Compound & Symmetry & Functional & Remark & Result \\
\hline
ordered In0.5Al0.5Sb & P3m1 & PBEsol & - & conventional cell volume 126.5 Å³; number of atoms in the cell 4 \\
CoPdNi3 & Cm & PBEsol & - & unit cell volume (Z = 2) 113.8 Å³ \\
VNi12CuZn2 & P4/mmm & r2SCAN & - & cell volume (Z = 1) 173.9 Å³ \\
Mg6Te5Se & C2/m & r2SCAN & - & unit cell volume (24 atoms) 608.3 Å³; volume per atom 25.35 Å³ \\
4H-tin(IV) sulfide & - & r2SCAN+D3(BJ) & - & conventional cell volume 137.9 Å³; number of atoms in the cell 6 \\
ordered Hg0.75Zn0.25Se & Amm2 & SOGGA & - & cell volume 430.4 Å³; number of atoms in the cell 16; volume per atom 26.90 Å³ \\
PbCl2-type tin(II) chloride & - & vdW-DF & - & cell volume V (12 atoms) 349.8 Å³ \\
ordered Ge0.25Sn0.75 & Pmmn & PBEsol & - & unit cell volume (8 atoms) 252.1 Å³; volume per atom 31.52 Å³ \\
LaY2Pt & Pnma & r2SCAN & - & conventional cell volume 475.2 Å³; number of formula units Z 4; volume per atom 29.70 Å³ \\
Rb2CaZn2Se4 & C2/m & SevenNet-l3i5 (machine-learned potential) & - & conventional cell volume 528.3 Å³; number of formula units Z 2 \\
2H-WSSe & - & PBE+D3(BJ) & - & cell volume V (Z = 2) 111.3 Å³ \\
Fe5Ge3 & C2/c & r2SCAN & - & unit-cell volume (32 atoms) 417.9 Å³; volume per atom 13.06 Å³ \\
La4InGaN2 & P-6m2 & r2SCAN & - & unit cell volume (8 atoms) 200.9 Å³ \\
NiPd3Cu2 & P4/mmm & PBEsol & - & cell volume V 77.34 Å³; number of formula units Z 1 \\
AsPO4 & Cmcm & optB86b-vdW & - & unit cell volume 304.4 Å³; number of formula units Z 4 \\
HfZr2TiN4 & C2 & r2SCAN & - & conventional cell volume (32 atoms) 364.2 Å³ \\
Ga3As2Se & P-3m1 & SevenNet-l3i5 (machine-learned potential) & - & cell volume (Z = 1) 119.3 Å³ \\
CdLaPt2Al2 & P-3m1 & LDA & - & volume of the conventional unit cell (Z = 1) 114.3 Å³ \\
NbZr5N5 & C2/m & PBEsol & - & unit cell volume 277.1 Å³; number of atoms in the cell 22; volume per atom 12.60 Å³ \\
half-Heusler ZrCoBi & - & r2SCAN+rVV10 & - & unit cell volume (12 atoms) 234.0 Å³ \\
TaGeSi & Fdd2 & GAM & doubtful: it relaxed to a cell whose proportions differ from the given one's by over 8% & unit cell volume 345.8 Å³; number of formula units Z 8 \\
ZnSc2O4 & Fd-3m & r2SCAN & - & unit-cell volume (56 atoms) 664.7 Å³; volume per atom 11.87 Å³ \\
NaTl2AgSe2 & Ibam & r2SCAN+rVV10 & - & conventional cell volume (Z = 4) 626.2 Å³; volume per atom 26.09 Å³ \\
MgZn3Se2Te2 & P3m1 & r2SCAN & - & volume of the unit cell 214.0 Å³; number of formula units Z 1 \\
B3Al3P5As & Pmm2 & MACE-MPA-0 (machine-learned potential) & - & unit cell volume 194.3 Å³; number of formula units Z 1 \\
Ga5SbAs4 & I-4 & MACE-MPA-0 (machine-learned potential) & - & unit cell volume 495.6 Å³; number of atoms in the cell 20; volume per atom 24.78 Å³ \\
ordered W0.25Mo0.75S2 & Cm & PET-OMat-S+D3(BJ) (machine-learned potential) & - & volume of the conventional unit cell (24 atoms) 420.3 Å³ \\
Ti4WCu3 & P4/mmm & CHGNet 0.3.0 (machine-learned potential) & - & conventional cell volume 118.7 Å³; number of atoms in the cell 8 \\
Tl2TaNbSe4 & P-6m2 & r2SCAN & - & volume of the unit cell 185.9 Å³; number of formula units Z 1; volume per atom 23.24 Å³ \\
GeCN2 & P63/mmc & PBEsol & - & unit cell volume 105.8 Å³; number of formula units Z 2 \\
Y2ZrO5 & C2/c & PBE & - & unit cell volume (32 atoms) 464.3 Å³ \\
In4Ni4Bi3Sb & P-43m & PBEsol & - & unit cell volume (Z = 1) 251.1 Å³ \\